Computed values

1. Al2 O1 Zr3 in P4132: SevenNet-0 (machine-learned potential) unit-cell volume 403.2 Å³, number of formula units Z 4, volume per atom 16.80 Å³
2. sulphur in C2/c: r²SCAN+D3(BJ) volume of the conventional unit cell 196.2 Å³, number of atoms in the cell 8, volume per atom 24.52 Å³
3. As4 Mn1 Sr4 in P42/nmc: r²SCAN volume of the conventional unit cell (18 atoms) 528.1 Å³
4. As1 In4 P1 Sb2 in Ama2: LDA conventional cell volume 951.0 Å³, number of formula units Z 4
5. Ti6CuRhPt4 in I4/mmm: r²SCAN+SOC cell volume V 358.4 Å³, number of formula units Z 2, volume per atom 14.93 Å³
6. Sc2GaN3 in P-3m1: PBEsol unit cell volume 63.32 Å³, number of formula units Z 1
7. Ba2CoSO6 in C2: PBE+U unit cell volume (Z = 4) 512.8 Å³
8. Cu1 Pt2 in R-3m: PET-OMAD-S (machine-learned potential) volume of the unit cell (hexagonal axes, 9 atoms) 125.6 Å³
9. HfMoGe2 in Imm2: r²SCAN+SOC unit cell volume (Z = 2) 145.1 Å³, volume per atom 18.14 Å³
10. Ba2GaTaO6 in Fm-3m: r²SCAN unit cell volume 524.0 Å³, number of formula units Z 4
11. Ge1 Si1 in R3m: PBE unit cell volume (hexagonal axes) 530.8 Å³, number of formula units Z 12
12. Ba1 Mg1 O1 Sr2 in P4/mmm: MACE-MPA-0 (machine-learned potential) cell volume V 161.3 Å³, number of atoms in the cell 5
13. Cl6 In2 La1 Tl1 in R3: AM05 unit cell volume (hexagonal axes, 30 atoms) 1088 Å³
14. potassium hexahydroxoplumbate(IV) in R-3: r²SCAN unit cell volume (hexagonal axes, 45 atoms) 490.5 Å³, volume per atom 10.90 Å³
15. Bi15 F32 Na1 O8 in P1: r²SCAN+rVV10 cell volume 763.8 Å³, number of formula units Z 1, volume per atom 13.64 Å³
16. Al1 Ta3 in Pm-3n: r²SCAN cell volume (Z = 2) 139.0 Å³, volume per atom 17.38 Å³